Simulation summary

## monoclinic hafnium iodide (HfI4) [C2/c, no. 15], Hf-site vacancy (VHf), at the defect's most favorable μ limit
r²SCAN+rVV10 with HSE06 band edges results
formation energy with Fermi level at valence band top (charge -4): 14.35 eV

## monoclinic Cu2Al2TeS3 [C2, no. 5], antisite Cu on the Al sublattice (CuAl), at the defect's most favorable μ limit
r²SCAN with HSE06 band edges results
formation energy with Fermi level at valence band top (charge -2): 3.64 eV
formation energy with Fermi level at valence band top (charge -3): 7.00 eV

## tetragonal AgGa2AsSe2 [I-4m2, no. 119], antisite Ag on the Ga sublattice (AgGa), at the defect's most favorable μ limit
r²SCAN+rVV10 with HSE06 band edges results
remark: further charges may be stable
formation energy with Fermi level at valence band top (charge -1): 1.73 eV
formation energy with Fermi level at valence band top (charge -2): 2.54 eV

## orthorhombic CaY2S4 [Pnma, no. 62], H interstitial defect (H_i), at the defect's most favorable μ limit
r²SCAN with HSE06 band edges results
formation energy with Fermi level at valence band top (charge +1): -0.07 eV
formation energy with Fermi level at valence band top (charge -1): 3.74 eV

## trigonal Bi2Mg4O9 [P-3c1, no. 165], Mg-site vacancy (VMg), Wyckoff 4d, x = 1/3, y = 2/3, z = 0.31, equilibrium with the decomposition phases
r²SCAN with HSE06 band edges results
remark: further charges may be stable
formation energy with Fermi level at valence band top (charge +3): 0.67 eV
formation energy with Fermi level at valence band top (charge +2): 1.50 eV
formation energy with Fermi level at valence band top (charge +1): 2.34 eV
formation energy with Fermi level at valence band top (charge 0): 3.83 eV
formation energy with Fermi level at valence band top (charge -1): 5.23 eV
formation energy with Fermi level at valence band top (charge -2): 6.92 eV

## CaGe(BO3)2 [R-3], O vacancy, in the growth that favours it most
r²SCAN with HSE06 band edges results
formation energy with Fermi level at valence band top (charge +2): -4.24 eV
formation energy with Fermi level at valence band top (charge +1): -0.36 eV
formation energy with Fermi level at valence band top (charge 0): 3.08 eV
formation energy with Fermi level at valence band top (charge -1): 8.91 eV
formation energy with Fermi level at valence band top (charge -2): 14.86 eV

## Cu3In2GaSe6 [C2], Se vacancy, site 4c at 0.23 0.38 0.49, in the growth that favours it most
r²SCAN with HSE06 band edges results
formation energy with Fermi level at valence band top (charge 0): 1.25 eV
formation energy with Fermi level at valence band top (charge -1): 2.69 eV
formation energy with Fermi level at valence band top (charge -2): 4.13 eV

## GaVO4 [Cmcm], interstitial Ga, in the growth that favours it most
r²SCAN with HSE06 band edges results
formation energy with Fermi level at valence band top (charge +3): -5.60 eV
formation energy with Fermi level at valence band top (charge +2): -4.07 eV
formation energy with Fermi level at valence band top (charge +1): -1.03 eV
formation energy with Fermi level at valence band top (charge 0): 2.73 eV
formation energy with Fermi level at valence band top (charge -1): 8.00 eV

## tetragonal AgIn3P2Te2 [P-4m2, no. 115], H interstitial defect (H_i), at the defect's most favorable μ limit
r²SCAN+rVV10 with HSE06 band edges results
formation energy with Fermi level at valence band top (charge +1): 1.17 eV
formation energy with Fermi level at valence band top (charge -1): 2.31 eV

## orthorhombic rubidium cadmium trichloride (RbCdCl3) [Pnma, no. 62], Cl-site vacancy (VCl), 4c site (0.33, 0.25, 0.5), most favorable growth conditions for this defect
r²SCAN+rVV10 with HSE06 band edges results
formation energy with Fermi level at valence band top (charge +1): -2.29 eV
formation energy with Fermi level at valence band top (charge 0): 1.77 eV
formation energy with Fermi level at valence band top (charge -1): 5.06 eV

## AgCuCdSiTe4 [I-4], F on Te's site, in the growth that favours it most
r²SCAN+rVV10 with HSE06 band edges results
remark: further charges may be stable
formation energy with Fermi level at valence band top (charge +1): 1.37 eV
formation energy with Fermi level at valence band top (charge -1): 3.60 eV

## ThNBr [P4/nmm], Br on N's site, in the growth that favours it most
r²SCAN+rVV10 with HSE06 band edges results
remark: further charges may be stable
formation energy with Fermi level at valence band top (charge +2): -2.08 eV
formation energy with Fermi level at valence band top (charge +1): 1.22 eV

## tetragonal AgCuZnSnTe4 [I-4, no. 82], Ag-site vacancy (VAg), at the defect's most favorable μ limit
r²SCAN+rVV10 with HSE06 band edges results
formation energy with Fermi level at valence band top (charge 0): 0.46 eV
formation energy with Fermi level at valence band top (charge -1): 0.52 eV

## MgCd2ZnTe4 [I-4], In on Cd's site, site 2b at 0 0 0.5, in the growth that favours it most
r²SCAN+rVV10 with HSE06 band edges results
formation energy with Fermi level at valence band top (charge +1): -0.91 eV
formation energy with Fermi level at valence band top (charge -1): 2.91 eV

## rhombohedral Sc3InS6 [R3, no. 146], substitutional Zr on the Sc site (ZrSc), 3a site (0, 0, 0.2), most favorable growth conditions for the defect
r²SCAN with HSE06 band edges results
formation energy with Fermi level at valence band top (charge +1): -1.55 eV
formation energy with Fermi level at valence band top (charge 0): 0.78 eV

## monoclinic Cu2HgSiTe2S2 [C2, no. 5], substitutional N on the S site (NS), at the defect's most favorable μ limit
r²SCAN with HSE06 band edges results
formation energy with Fermi level at valence band top (charge 0): 3.23 eV
formation energy with Fermi level at valence band top (charge -1): 3.25 eV

## Sr3AlSb3 [Cmce], Sb on Al's site, in the growth that favours it most
r²SCAN+rVV10 with HSE06 band edges results
formation energy with Fermi level at valence band top (charge +2): 1.07 eV
formation energy with Fermi level at valence band top (charge +1): 1.14 eV
formation energy with Fermi level at valence band top (charge 0): 1.49 eV
formation energy with Fermi level at valence band top (charge -1): 2.38 eV
formation energy with Fermi level at valence band top (charge -2): 3.40 eV

## B-tantalum(V) oxide, substitutional Ga on the Ta site (GaTa), at the defect's most favorable μ limit
r²SCAN with HSE06 band edges results
remark: further charges may be stable
formation energy with Fermi level at valence band top (charge 0): 4.01 eV
formation energy with Fermi level at valence band top (charge -1): 4.86 eV
formation energy with Fermi level at valence band top (charge -2): 6.09 eV

## gudmundite (FeSbS), S-site vacancy (VS), at the defect's most favorable μ limit
r²SCAN with HSE06 band edges results
formation energy with Fermi level at valence band top (charge +1): 1.85 eV
formation energy with Fermi level at valence band top (charge 0): 2.48 eV
formation energy with Fermi level at valence band top (charge -1): 3.23 eV
formation energy with Fermi level at valence band top (charge -2): 4.38 eV

## wolframite-type MgMoO4 [P2/c], Mg vacancy, in the growth that favours it most
r²SCAN with HSE06 band edges results
remark: further charges may be stable
formation energy with Fermi level at valence band top (charge +4): -0.13 eV
formation energy with Fermi level at valence band top (charge +3): -0.02 eV
formation energy with Fermi level at valence band top (charge +2): 0.84 eV
formation energy with Fermi level at valence band top (charge +1): 2.44 eV
formation energy with Fermi level at valence band top (charge 0): 4.16 eV
formation energy with Fermi level at valence band top (charge -2): 6.45 eV

## orthorhombic ordered W0.5Mo0.5S2 [Amm2, no. 38], W-site vacancy (VW), at the defect's most favorable μ limit
r²SCAN+rVV10 with HSE06 band edges results
remark: further charges may be stable
formation energy with Fermi level at valence band top (charge -4): 8.52 eV

## half-Heusler HfCoSb [F-43m], Ge on Sb's site, in the growth that favours it most
r²SCAN with HSE06 band edges results
formation energy with Fermi level at valence band top (charge 0): 0.89 eV
formation energy with Fermi level at valence band top (charge -1): 0.92 eV

## orthorhombic barium hydroxide iodide (Ba(OH)I) [Pnma, no. 62], native H interstitial (H_i), at the defect's most favorable μ limit
r²SCAN+rVV10 with HSE06 band edges results
formation energy with Fermi level at valence band top (charge +1): -1.38 eV
formation energy with Fermi level at valence band top (charge 0): 2.90 eV
formation energy with Fermi level at valence band top (charge -1): 5.44 eV

## monoclinic LaBi3Se6 [P21/m, no. 11], substitutional Sn on the Bi site (SnBi), Wyck. 2e, frac. coords 0.6 0.25 0.15, defect's lowest-energy growth limit
r²SCAN+rVV10 with HSE06 band edges results
formation energy with Fermi level at valence band top (charge +1): -0.06 eV
formation energy with Fermi level at valence band top (charge 0): 0.53 eV
formation energy with Fermi level at valence band top (charge -1): 1.17 eV